Calculations on Sc3BTl (space group No. 221) with optB88-vdW yield a unit cell volume (5 atoms) of 102.1 Å³.
Calculations on cristobalite-type germania (space group No. 92) with LDA yield a unit cell volume (12 atoms) of 163.2 Å³.
With r²SCAN, we obtain for LaBiMn2O6 (space group No. 5) a unit cell volume (Z = 4) of 484.8 Å³ and a volume per atom of 12.12 Å³.
Calculations on Mn3PdF8 (space group No. 148) with r²SCAN+U yield a unit cell volume (hexagonal axes, Z = 3) of 437.0 Å³ and a volume per atom of 12.14 Å³.